First-principles data

PdBaAs in P213
functional: r2SCAN+rVV10
hull distance: 0.0 meV/atom
cohesion energy: 4.31 eV atom⁻¹
Fermi-level density of states: 0.29 per eV per atom
band-structure Sommerfeld coefficient γ_band: 2.04 mJ/(mol K²)
density: 6.88 g/cc